{"compound": "A-type scandia", "method": "DFT (PBE)", "cell volume (5 atoms) [Å³]": 56.08}
{"compound": "Rh6MoNb", "space_group": "P-6m2", "method": "SevenNet-0 (machine-learned potential)", "cell volume (8 atoms) [Å³]": 117.8}
{"compound": "perovskite rubidium cobalt fluoride", "method": "PET-OMat-S (machine-learned potential)", "cell volume [Å³]": 73.14, "number of formula units Z": 1}
{"compound": "β-MnO2", "space_group": "P42/mnm", "method": "PET-OMat-S (machine-learned potential)", "remark": "not the ground state", "cell volume [Å³]": 58.57, "number of formula units Z": 2}
{"compound": "Sc4Ca3O9", "space_group": "R3", "method": "SevenNet-0+D3(BJ) (machine-learned potential)", "cell volume (hexagonal axes, 48 atoms) [Å³]": 620.8}
{"compound": "LiAl(CN2)2", "space_group": "Pbcn", "method": "r2SCAN meta-GGA", "cell volume (Z = 4) [Å³]": 316.2, "volume per atom [Å³]": 9.880}
{"compound": "BaTaO3", "space_group": "Pm-3m", "method": "GAM", "cell volume (5 atoms) [Å³]": 70.90}
{"compound": "Cu5Pt", "space_group": "P2/m", "method": "r2SCAN meta-GGA", "cell volume (Z = 1) [Å³]": 72.94}